C6H11NO2 in P-1
functional: r2SCAN+rVV10
electron effective mass at 18° from the a axis: 1.3 m₀
m_e* at 15° from [11−1]: 4.9 m₀
m_e* at 21° from [111]: 8.6 m₀